Simulation summary

crystal & space group & system & method & remark & result & measured \\
\hline
Mo4WNb & Cmm2, orthorhombic & - & rev-vdW-DF2 & - & density of states within about 0.2 eV of the Fermi energy 0.514 states/eV per atom & - \\
Cu15Pr2Li2 & R-3m, rhombohedral & (21-31) surface plane & DFT (r2SCAN) & - & surface formation energy 1.35 J m-2 & - \\
carbon dioxide (CO2) & P42/mnm, tetragonal & - & DD-RSH-CAM & - & calculated E_gap 12.40 eV & - \\
Sr2SnGe & Amm2 & - & DFT (r2SCAN) & - & strontium 4d density of states at the Fermi energy per eV per strontium atom 0.35; tin 5s density of states at the Fermi energy per eV per tin atom 0.027; tin 5p density of states at the Fermi energy per eV per tin atom 0.19; germanium 4s density of states at the Fermi energy per eV per germanium atom 0.032; germanium 4p density of states at the Fermi energy per eV per germanium atom 0.21 & - \\
IrCoTaMg & F-43m, cubic & (100) surface plane, MgTa-terminated, with CoIr beneath & DFT (r2SCAN) & - & vacuum work function 3.95 eV & - \\
TiPt2Si & Cmcm, orthorhombic & - & DFT (r2SCAN) & - & Vzz(Ti) 1.49 ×10²¹ V/m²; electric field gradient asymmetry η at the titanium nucleus 0.08; magnitude of the Ti quadrupole coupling constant 8.88 MHz; position of the highest-frequency peak in the titanium NQR spectrum 1.90 MHz; Vzz(Si) -0.40 ×10²¹ V/m² & - \\
InZrCo2 & Fm-3m, cubic & - & DFT (r2SCAN) & - & perceptual lightness L* 74; redness (a*) -1; b* value -4; chroma in the CIE L*a*b* colour space 4 & - \\
LaSr2SbO6 & P21/c, monoclinic & - & DFT (r2SCAN) & - & volume per atom 15.1 Å³ per atom & - \\
Al2Co3Fe & P4/mmm, tetragonal & (001) surface plane, Al-terminated, with Co and Al beneath & DFT (r2SCAN) & - & vacuum work function 3.45 eV & - \\
Nb2Sc4Si3C3 & C2/c, monoclinic & - & DFT (r2SCAN) & - & E_f -0.73 eV per atom & - \\
rhombohedral silver antimony telluride & - & - & r2SCAN+rVV10 & - & Vzz(Te) 1.10 ×10²¹ V/m²; electric field gradient asymmetry η at the tellurium nucleus 0.00 & - \\
WTi2S2Se4 & P3m1, trigonal & - & HSE06+D3(BJ) & doubtful: it includes the strain energy of another functional's geometry & E_f -1.01 eV per atom & - \\
L12 Pt3Cr & Pm-3m, cubic & - & rev-vdW-DF2 & - & Cr spin moment 2.70 μB; Pt spin moment 0.04 μB & ordered moment = 2.22 μB (for Cr, 300 K, ordered alloy), ordered moment = 0.27 μB (Cu3Au (L1_2) type, for Pt, 298 K, antiparallel to Cr moment, neutron diffraction) \\
Ti2RuPdSb2 & I-42d & - & hybrid DFT (HSE06) & - & calculated E_gap 1.08 eV & - \\
OsNd6O12 & R-3, rhombohedral & - & DFT (r2SCAN) & 4f moments left out; the magnetic order is undecided & magnetic moment per atom 0.11 Bohr magnetons per atom & - \\
HgZnSSe & P3m1, trigonal & (10-10) in-plane biaxial strain of -4.5% & DFT (r2SCAN) & - & volume per atom 23.3 Å³ per atom & - \\